DFT results

Task: estimate the AM05 result for BePb3S4 (I-42m).
Answer: volume of the conventional unit cell 454.4 Å³ and number of formula units Z 2